First-principles data

formula  symmetry  theory  remark  result
Pd2Ge  Pnma  PET-OMat-S (machine-learned potential)  -  cell volume (Z = 4) 186.0 Å³; volume per atom 15.50 Å³
WC-type WN  -  r2SCAN meta-GGA  -  conventional cell volume (2 atoms) 20.37 Å³; volume per atom 10.18 Å³
Ca4FeMn2C5  C2/m  HSE06 hybrid DFT  doubtful  volume of the unit cell 425.0 Å³; number of atoms in the cell 24; volume per atom 17.71 Å³
Cd4Hg2SeSTe4  C2  Stillinger-Weber (force field)  -  volume of the unit cell (24 atoms) 750.2 Å³
CuGe2Zn3O6  P4mm  rev-vdW-DF2  -  unit-cell volume 166.1 Å³; number of formula units Z 1; volume per atom 13.84 Å³
LiTl3S2  C2/m  r²SCAN+rVV10  -  volume of the unit cell 637.2 Å³; number of atoms in the cell 24; volume per atom 26.55 Å³
Tl3AsSe3  R3m  r2SCAN meta-GGA  -  cell volume (hexagonal axes) 632.7 Å³; number of atoms in the cell 21
Ca2NiV2O9  P2_1/m  r²SCAN+U  -  unit cell volume 346.4 Å³; number of atoms in the cell 28
TiW2MoSi8  Cmmm  HSE06 hybrid DFT  -  volume of the unit cell (Z = 2) 322.5 Å³; volume per atom 13.44 Å³
cubic perovskite CaSnO3  Pm-3m  DFT-LDA  -  cell volume (Z = 1) 62.54 Å³
MgPd2Sn  Fm-3m  r2SCAN meta-GGA  -  conventional cell volume (Z = 4) 267.2 Å³; volume per atom 16.70 Å³
Sc3Zn4Si2  P-62m  r²SCAN+D3(BJ)-ATM  -  volume of the conventional unit cell 145.8 Å³; number of atoms in the cell 9
CsMgMoCl6  P312  r²SCAN+U+rVV10  -  conventional cell volume 278.2 Å³; number of formula units Z 1; volume per atom 30.91 Å³
ScNbC2  R-3m  r²SCAN+rVV10  -  unit cell volume (hexagonal axes, Z = 3) 140.5 Å³; volume per atom 11.71 Å³
Fr4CdP2  P6_3/mmc  r²SCAN+rVV10  -  unit cell volume (14 atoms) 663.6 Å³
Mg2SSe  Pmc21  PET-MAD-S 1.6 (machine-learned potential)  -  volume of the unit cell 195.9 Å³; number of formula units Z 2